- AgGa2PSe2 [I-4m2]: r²SCAN computed bandgap 0.7 eV
- Ba2AgCuTe2F2 [P-4m2], external pressure of 3 GPa: PBEsol computed bandgap 1.2 eV
- SrNiGeSi2 [I4mm]: HSE06 computed bandgap 0.0 eV
- GaAlNP [P3m1], -0.75% strain applied along the [11-20] axis: HSE06 computed bandgap 0.0 eV